Task: estimate the r²SCAN result for Ga2Al7 in P4/mmm, tetragonal.
Answer: unit-cell volume (9 atoms) 148.0 Å³

Task: estimate the HSE06 result for K3Nb2AsSe11 in Cc, monoclinic.
Answer: conventional cell volume (68 atoms) 2013 Å³

Q: What does r2SCAN+rVV10 give for SbAs in R-3m, rhombohedral?
A: The volume of the conventional unit cell (hexagonal axes, 12 atoms) is 313.6 Å³ and the volume per atom is 26.13 Å³.

Task: estimate the PET-OMat-S (machine-learned potential) result for NiSn in P63/mmc, hexagonal.
Answer: cell volume V (4 atoms) 69.78 Å³